formula  space group  functional  result
AlB2-type yttrium diboride  -  DFT (PBE)  unit cell volume (Z = 1) 36.30 Å³
Li2CdSi  No. 166  DFT (r2SCAN)  unit cell volume (hexagonal axes) 382.3 Å³; number of formula units Z 6
Mg4HgZnO6  No. 164  hybrid DFT (HSE06)  unit cell volume 122.0 Å³; number of atoms in the cell 12
BeGe2Si28N40  No. 6  DFT (r2SCAN)  unit cell volume (71 atoms) 735.6 Å³